crystal & symmetry & case & method & remark & result \\
\hline
V2WO8 & Cm & V on W's site, in the growth that favours it most & r2SCAN with HSE06 band edges & - & formation energy E_f of the defect with charge -1 for a Fermi level at the top of the valence band 2.40 eV \\
RuC53 & F-43m, no. 216 & - & hybrid DFT (HSE06) & - & calculated fundamental gap including spin–orbit effects 3.79 eV; density 3.91 g/cc; energy above the lowest-energy combination of other phases 235 meV per atom \\
ZnCdMg2Te4 & Cm, no. 8 & - & DFT (r2SCAN) & - & calculated E_gap 2.00 eV \\
TlLi5O4 & P42/nmc, no. 137 & H_i defect & DD-RSH-CAM & further charges may be stable & trap level Et − Ev (+1/0) 4.01 eV; trap depth Ec − Et (+1/0) 0.87 eV; trap level Et − Ev (0/-1) 4.41 eV; trap depth Ec − Et (0/-1) 0.47 eV \\